First-principles data

compound, space group, case, expt., functional, remark, result
Au8CuSn2, C2/m, -, -, r2SCAN, -, formation energy per atom -0.02 eV per atom
La6Sb2TeS3, C2/m, -, -, r2SCAN+rVV10, -, reflectance at a wavelength of 450 nm 30 %; reflectance at a wavelength of 550 nm 25 %; reflectance at a wavelength of 633 nm 23 %; reflectance at a wavelength of 650 nm 23 %
KPd2F5, Pnma, at 300 K, -, r2SCAN, -, median free path of the heat carriers 4.2 nm; median group velocity vg of the heat carriers 1.6 km/s; τ_median of heat-conducting phonons 2.3 ps
C14H4S12, P-1, "-3% biaxial strain in the (001) plane, other dimensions held", -, mTASK, -, me* 2.24 m_e
Nb3B2, P4/mbm, -, -, r2SCAN, -, "plasma frequency ωp 4.62 eV; RMS Fermi velocity 6.16 ×10⁵ m/s; ρλ 14.8 ×10⁻¹⁶ Ω m²; ωp,min 4.21 eV; maximum Drude plasma frequency 5.36 eV; product of resistivity and electron mean free path along the most favourable axis 11.3 ×10⁻¹⁶ Ω m²"
HgIn2Te2, P21/m, (001) surface, -, r2SCAN, -, surface ionization potential (IP) 5.06 eV
La2AsS, P4/mmm, -, -, r2SCAN+rVV10, -, "ε″ (interband, 0.5 eV) 8.7; ε″ (interband, 0.75 eV) 3.1; ε″ (interband, 1 eV) 1.1; ε″ (interband, 1.25 eV) 0.70; ε″ (interband, 1.5 eV) 0.91; ε″ (interband, 2 eV) 3.1"
Mg2Pd6B, P4/mmm, -, -, r2SCAN, -, real relative permittivity (n² − k²) at 633 nm -9.3; ε2 at 633 nm 22
CdHgZnSe3, Cm, "(010) surface, 6.3 Å film", -, HISS, -, surface ionization potential (IP) 6.35 eV
Cd2Zn2TeSe3, C2, "(11-1) surface, terminated by ZnSe over CdSe, from the bulk band edges", -, HSE06, -, surface ionization potential (IP) 6.02 eV
Ca2HfO4, Pbam, -, -, r2SCAN, -, effective hole mass parallel to b 2.0 m_e; hole effective mass along c 2.5 m_e; mh* along a 5.2 m_e
VPtGa, Cmmm, -, -, r2SCAN, -, total spin moment M_spin with spin–orbit coupling (SOC) 0.11 μB per formula unit
BaO, P42/mnm, -, "BaO (Fm-3m): electronic permittivity = 3.9 (square of refractive index); BaO (rock-salt, Fm-3m): refractive index = 1.98 (at 589 nm)", PBEsol, -, "lowest zone-centre optic mode frequency (negative when imaginary) 29.36 cm-1; orientationally averaged electronic relative permittivity εr,∞ 3.606; n_avg (long-wavelength limit, mean over directions) 1.899"
Dy3Ga5O12, Ia-3d, -, -, HSE06, 4f levels left out, calculated energy gap 5.29 eV
ZrNi4Ru, F-43m, -, -, r2SCAN + spin-orbit coupling, -, orbital moment per Zr atom (M ∥ a) -0.005 Bohr magnetons; orbital moment per Ni atom (M ∥ a) 0.032 Bohr magnetons; orbital moment per Ru atom (M ∥ a) 0.063 Bohr magnetons
CsCaHfF7, Cmcm, -, -, r2SCAN, -, minimum Hf–F interatomic distance 2.02 Å; minimum Ca–F interatomic distance 2.26 Å; minimum Cs–F interatomic distance 3.05 Å